{"formula": "PdAg8", "sg": "I4/mmm, #139", "xc": "HSE06", "unit cell volume (Z = 2) [Å³]": 312.3}
{"formula": "LiPF6", "sg": "R-3", "xc": "r²SCAN", "unit cell volume (hexagonal axes, Z = 3) [Å³]": 256.1}
{"formula": "ReSn2S2Se4", "sg": "P3m1, #156", "xc": "r²SCAN+rVV10", "unit cell volume [Å³]": 211.8, "number of atoms in the cell": 9, "volume per atom [Å³]": 23.53}
{"formula": "LaRh6Ge3Si", "sg": "P-6m2, #187", "xc": "r²SCAN", "unit cell volume [Å³]": 170.1, "number of formula units Z": 1}
{"formula": "Ge2ZrNbO6", "sg": "Pmm2, #25", "xc": "MACE-MPA-0 (machine-learned potential)", "unit cell volume (10 atoms) [Å³]": 143.6}
{"formula": "Lu2Ge2O5", "sg": "P-3m1, #164", "xc": "r²SCAN+rVV10", "unit cell volume (9 atoms) [Å³]": 125.3, "volume per atom [Å³]": 13.92}
{"formula": "La2IrIn8", "sg": "P4/mmm, #123", "xc": "PBEsol", "unit cell volume (11 atoms) [Å³]": 268.5}
{"formula": "Ti2Cu2Co2ZnAl", "sg": "P-4m2, #115", "xc": "PBEsol", "unit cell volume [Å³]": 99.72, "number of atoms in the cell": 8}
{"formula": "Si6CSn5", "sg": "C2, #5", "xc": "PET-OMAD-S (machine-learned potential)", "unit cell volume (Z = 2) [Å³]": 551.9}
{"formula": "Ca3Ag3BiP2", "sg": "P-6", "xc": "LDA", "unit cell volume [Å³]": 185.0, "number of atoms in the cell": 9, "volume per atom [Å³]": 20.55}
{"formula": "B3N2Sb", "sg": "P3m1, #156", "xc": "r²SCAN", "unit cell volume (Z = 1) [Å³]": 61.81}
{"formula": "LaGdH2I4", "sg": "C2/m, #12", "xc": "r²SCAN+D3(BJ)", "unit cell volume (32 atoms) [Å³]": 914.9}